DFT results

A neutral In vacancy (site 4 of 7) in As3In7Sb4 [No. 8] (pure-element reservoirs, 42-atom supercell) was studied in hybrid DFT (HSE06) (remark: doubtful: it includes the strain energy of another functional's geometry), where its defect formation energy equals 2.82 eV.